DFT results

| formula | space group | case | functional | remark | result |
|---|---|---|---|---|---|
| SrTi2Ir2 | I4/mmm | - | r2SCAN | - | resistivity times mean free path along worst axis 20.8 ×10⁻¹⁶ Ω m² |
| MoSi2(110)/ML PtSe2 | - | - | r²SCAN+rVV10 | - | unrelaxed work of separation 1.108 J/m²; spacing 2.615 Å; work function of the contact 4.109 eV; change of vacuum level on adding the sheet 0.735 eV |
| amorphous La23.4Si9.8Al9.4O35.1N22.4 | - | - | r²SCAN+rVV10 | a learned potential made the glass | density 5.172 g/cm³; Young's modulus 100.164 GPa; mean coordination of the cations 5.453; mean bond length 2.279 Å; formation energy -2.663 eV/atom |
| Cs3K2PuF9 | P-3m1 | - | r2SCAN | - | magnetisation 0.14 T |
| Heusler Rh2MnAl | - | - | r²SCAN + SOC | - | orbital moments (spins along [1 1 −1], Rh) -0.005 μB; orbital moments (spins along [1 −1 0], Rh) 0.002 μB |
| SrP2O6 | P21/c | - | r²SCAN0 | - | electronic permittivity 2.38 |
| ordered Sc0.5Ga0.25Al0.25N | I-4 | (001)-plane biaxial strain: +2.4% | PBEsol | - | volume 12.6 Å³/atom |
| BaPdCuGa | R3m | - | SevenNet-0 (machine-learned potential) | - | lowest optical phonon at the zone centre (negative if imaginary) 54.63 cm⁻¹ |